First-principles data

compound  symmetry  system  method  remark  result
NbSeSCl2  C2/m  carriers: electrons  HSE06  -  min[E_CB2(k) − E_CB1(k)] for k near the CBM (HSE06, up to 5 eV) 0.59 eV
ZnMoO2  C2/m  carriers: both  HSE06  without spin-orbit coupling  min[E_CB2(k) − E_CB1(k)] for k near the CBM (HSE06, up to 5 eV) 1.83 eV; smallest eigenvalue of the HSE06 hole effective mass tensor 0.58 m0; HSE06-calculated hole mass mh along the highest-mass direction 19.99 m0; assured hole DOS mass mdh calculated with the HSE06 hybrid functional 4.08 m0; HSE06 hole complexity factor 5.1; assured p-type complexity factor at the HSE06 level 5.1
MgHgSn2P4  I-4  -  HSE06  -  min[E_CB2(k) − E_CB1(k)] for k near the CBM (HSE06, up to 5 eV) 0.95 eV